Computed values

Formula	Symmetry	Theory	Lowest zone-center optical phonon frequency (negative if imaginary) [1/cm]	Average κL at 300 K [W/(m K)]	in-plane (⊥ c) lattice thermal conductivity at 300 K [W/(m K)]	Lattice contribution to the c-axis thermal conductivity at 300 K [W/(m K)]	κl,avg (300 K, no isotope scattering) [W/(m K)]
CuInGa4Te8	P-42m	PET-OMAD-S (machine-learned potential)	40.55	2.701	3.065	1.972	2.736